First-principles data

the study of doping limits (r2SCAN, against HSE06's band edges) gives Sr3P2 [R-3, #148] a p-type Fermi level limit above E_v of 0.87 eV and an n-type doping limit below the conduction band minimum of -0.89 eV.